Calculated properties

Q: What does r2SCAN meta-GGA give for Mg4RhPtSi2 (#187)?
A: The a-axis plasma energy is 5.9 eV and the Drude plasma energy ħω_p in the c direction is 0.95 eV.

Task: estimate the r²SCAN+U+rVV10 result for Cs4MnGe3Br12 (#229).
Answer: Bader partial charge averaged over Cs sites 0.86 e, Bader partial charge averaged over Mn sites 1.35 e, Bader partial charge averaged over Ge sites 1.01 e and Bader partial charge averaged over Br sites -0.65 e

Q: What does r²SCAN with spin–orbit coupling give for mobile holes (h⁺) in CaYCuSe3 (#63)?
A: The 900 K Seebeck coefficient when doped to 1e+18 carriers per cubic centimeter is 681 μV/K, the 900 K Seebeck coefficient when doped to 1e+19 carriers per cubic centimeter is 489 μV/K, the 900 K Seebeck coefficient when doped to 1e+20 carriers per cubic centimeter is 297 μV/K and the 900 K Seebeck coefficient when doped to 1e+21 carriers per cubic centimeter is 130 μV/K.

Task: estimate the r²SCAN+rVV10 result for K2BiScTe4 (#10).
Answer: average K vibrational frequency ω_av 111 cm-1, average Bi vibrational frequency ω_av 72 cm-1, average Sc vibrational frequency ω_av 166 cm-1 and average Te vibrational frequency ω_av 92 cm-1

Q: What does r2SCAN meta-GGA give for Ge5SSeTe3 (#160)?
A: The ΔE_f is -0.02 eV per atom.

Q: What does r²SCAN+rVV10 give for (NH4)2S2O5 (#62)?
A: The closest N–H contact distance is 1.02 Å and the closest S–O contact distance is 1.47 Å.

Q: What does r2SCAN meta-GGA give for Rb3Gd(BO3)2 (#164)?
A: The ΔE_f is -2.62 eV per atom.

Q: What does r2SCAN meta-GGA give for the (131) surface of Ta3AlC (Cmcm)?
A: The E_surf is 2.75 J m-2.

Q: What does r²SCAN+rVV10 give for K2BaZn2S4 (#12)?
A: The distance to the convex hull is 55 meV per atom, the cohesive energy per atom is 3.62 eV per atom and the density is 3.20 g/cm^3.

Task: estimate the HSE06 with spin–orbit coupling result for mobile holes (h⁺) in BaSrMgTeO6 (#216).
Answer: maximum S²σ/τ at 300 K 32 ×10¹⁰ W/(m K² s), maximum S²σ/τ at 600 K 57 ×10¹⁰ W/(m K² s) and maximum S²σ/τ at 900 K 68 ×10¹⁰ W/(m K² s)

Task: estimate the r2SCAN meta-GGA result for Ba5Bi3O (#69) (temperature: 300).
Answer: highest principal lattice thermal conductivity (LTC) at 300 K from an r2SCAN phonon BTE calculation 0.57 W/mK, direction-averaged phonon thermal conductivity of the isotopically pure crystal at 300 K from the Boltzmann transport equation with r2SCAN 0.51 W/mK, four-phonon scattering fraction for heat-carrying modes at 300 K from the Boltzmann transport equation with r2SCAN 18.6 %, phonon mean free path at 50% cumulative lattice thermal conductivity at 300 K (BTE, r2SCAN) 9.0 nm, aa component of the lattice thermal conductivity tensor at 300 K (BTE with r2SCAN force constants) 0.57 W/mK and r2SCAN lattice thermal conductivity κ_L in the b direction at 300 K from the phonon Boltzmann equation 0.44 W/mK

Q: What does DFT (PBEsol) give for Nb2SeS (Pmm2)?
A: The computed electronic band gap is 0.00 eV.